* La2Ge2Bi in P4/mbm: r²SCAN+rVV10 reflectivity (450 nm) 52 %, reflectivity (550 nm) 56 %, reflectivity (633 nm) 55 %, reflectivity (650 nm) 54 %
* MgPd6In in P-6m2: r²SCAN ħω_p 4.06 eV, RMS Fermi velocity 3.24 ×10⁵ m/s, interconnect figure of merit ρλ 11.7 ×10⁻¹⁶ Ω m², smallest intraband plasma frequency 4.06 eV, ħω_p (max) 4.07 eV, ρ × λ (best axis) 10.9 ×10⁻¹⁶ Ω m²
* bixbyite yttrium oxide, B at the O position, in the growth that favours it most: r²SCAN with HSE06 band edges (remark: further charges may be stable) defect formation energy at the valence band maximum (q = +3) -7.93 eV, defect formation energy at the valence band maximum (q = +2) -4.47 eV, defect formation energy at the valence band maximum (q = +1) -0.15 eV, defect formation energy at the valence band maximum (q = 0) 3.79 eV, defect formation energy at the valence band maximum (q = -1) 8.21 eV, defect formation energy at the valence band maximum (q = -2) 13.42 eV
* InGa2P3 in I-4m2, +3% biaxial strain in the (001) plane: r²SCAN unit cell dimension a 4.070 Å, unit-cell edge length c 16.41 Å, volumetric mass density 4.244 g cm⁻³, nearest-neighbor distance averaged over all atoms 2.430 Å, shortest bond length from Ga to its first coordination sphere 2.406 Å, maximum first-shell Ga–neighbour separation r_max 2.412 Å